Ba3BiB3O9 (R-3, No. 148)
functional: r2SCAN
elastic constant (C11): 106 GPa
elastic constant (C12): 45.5 GPa
elastic constant (C13): 57.4 GPa
elastic constant (C33): 153 GPa
elastic constant (C44): 41.2 GPa
elastic constant (C14): -3.8 GPa